Calculated properties

| Formula | Symmetry | Case | Theory | Seebeck coefficient with 10¹⁹ holes per cm³ at 300 K by AMSET [μV/K] | Peak power factor with holes at 300 K by AMSET [μW/(cm K²)] | Peak power factor with holes at 300 K by AMSET along the best axis [μW/(cm K²)] | Ratio of the best axis's peak power factor with holes at 300 K by AMSET to the worst axis's at that doping | Peak figure of merit with holes at 300 K for an assumed lattice |
|---|---|---|---|---|---|---|---|---|
| TlCuO | I-4m2, No. 119 | temperature: 300, bands: hse06, carriers: holes, doping: 19 | AMSET without the carriers' screening of phonons (r²SCAN's bands fitted to HSE06's, with spin-orbit coupling) | 385 | 5.5 | 6.5 | 1.8 | 0.13 |